At the r2SCAN shifted to the HSE06 gap+SOC level, AlTlRb2F6 (Fm-3m) shows an onset of direct absorption at 10 per μm of 6.25 eV, a direct absorption at 589 nm of 0.00 per μm and an efficiency of an ideal solar cell 0.5 μm thick by direct absorption of 0.0 %. At the r2SCAN shifted to the HSE06 gap level, BaZrO3 (barium zirconium oxide) (R-3c) shows an onset of direct absorption at 10 per μm of 5.50 eV, a direct absorption at 589 nm of 0.00 per μm and an efficiency of an ideal solar cell 0.5 μm thick by direct absorption of 0.0 %. At the r2SCAN+rVV10 shifted to the HSE06 gap level, Cs2KAsCl6 (Fm-3m) shows an onset of direct absorption at 10 per μm of 4.45 eV, a direct absorption at 589 nm of 0.00 per μm and an efficiency of an ideal solar cell 0.5 μm thick by direct absorption of 0.0 %. According to r2SCAN+U shifted to the HSE06 gap, cubic perovskite KMnF3 (Pm-3m) has an onset of direct absorption at 10 per μm of 7.75 eV, a direct absorption at 589 nm of 0.00 per μm and an efficiency of an ideal solar cell 0.5 μm thick by direct absorption of 0.0 %. At the r2SCAN+rVV10 shifted to the HSE06 gap level, YKFr2I6 (Fm-3m) shows an onset of direct absorption at 10 per μm of 4.65 eV, a direct absorption at 589 nm of 0.00 per μm and an efficiency of an ideal solar cell 0.5 μm thick by direct absorption of 0.0 %. At the r2SCAN+rVV10 shifted to the HSE06 gap level, Fr2SCl6 (Fm-3m) shows an onset of direct absorption at 10 per μm of 3.26 eV, a direct absorption at 589 nm of 0.00 per μm and an efficiency of an ideal solar cell 0.5 μm thick by direct absorption of 2.6 %. According to r2SCAN+U shifted to the HSE06 gap, cubic nickelous oxide has an onset of direct absorption at 10 per μm of 5.02 eV, a direct absorption at 589 nm of 0.00 per μm and an efficiency of an ideal solar cell 0.5 μm thick by direct absorption of 0.0 %. According to r2SCAN shifted to the HSE06 gap+SOC, Pb3RaCl8 (Pm-3m) has an onset of direct absorption at 10 per μm of 4.47 eV, a direct absorption at 589 nm of 0.00 per μm and an efficiency of an ideal solar cell 0.5 μm thick by direct absorption of 0.0 %. At the r2SCAN shifted to the HSE06 gap level, CrFr3H6 (Fm-3m) shows an onset of direct absorption at 10 per μm of 5.41 eV, a direct absorption at 589 nm of 0.00 per μm and an efficiency of an ideal solar cell 0.5 μm thick by direct absorption of 0.0 %. At the r2SCAN shifted to the HSE06 gap+SOC level, ScNaFr2F6 (Fm-3m) shows an onset of direct absorption at 10 per μm of 8.57 eV, a direct absorption at 589 nm of 0.00 per μm and an efficiency of an ideal solar cell 0.5 μm thick by direct absorption of 0.0 %.